Calculated properties

According to CHGNet 0.3.0+D3(BJ) (machine-learned potential), Rb₂AgBiCl₆ (space group Fm3̄m) has a unit-cell volume of 1216 Å³ and a number of formula units Z of 4.
According to LDA, NaCd₂InS₄ (space group Cm) has a unit-cell volume (Z = 2) of 394.5 Å³.
According to PBEsol, Mo5Pt3 (space group Cmmm) has a unit-cell volume (Z = 2) of 240.2 Å³.
According to r²SCAN+rVV10, Ir₃SbS₄ (space group Cc) has a unit-cell volume (32 atoms) of 540.2 Å³.
According to PET-OMat-S (machine-learned potential), Co₃Ni₃Pt₂ (space group Pmmm) has a unit-cell volume of 97.22 Å³, a number of formula units Z of 1 and a volume per atom of 12.15 Å³.
According to r2SCAN, Ti₂Mo₂CN (space group Imm2) has a unit-cell volume of 149.7 Å³ and a number of formula units Z of 2.
According to r2SCAN, Ti2Ag (space group I4/mmm) has a unit-cell volume (Z = 2) of 102.5 Å³.
According to PET-MAD-S 1.6+D3(BJ) (machine-learned potential), BiSbS2F2 (space group Pmn21) has a unit-cell volume of 224.2 Å³ and a number of formula units Z of 2.
According to r²SCAN+rVV10, HgSn12Se24 (space group R-3) has a unit-cell volume (hexagonal axes) of 2981 Å³ and a number of atoms in the cell of 111.
According to PET-MAD-S 1.6 (machine-learned potential), chalcopyrite ZnSiP₂ (space group I4̄2d) has a unit-cell volume of 303.0 Å³, a number of atoms in the cell of 16 and a volume per atom of 18.94 Å³.
At the r2SCAN level, Sr₅In₂Al₃Sn (space group P6̄m2) shows a unit-cell volume (11 atoms) of 329.7 Å³ and a volume per atom of 29.97 Å³.
At the r2SCAN level, Zn₂OS (space group Pmmn) shows a unit-cell volume of 108.1 Å³ and a number of formula units Z of 2.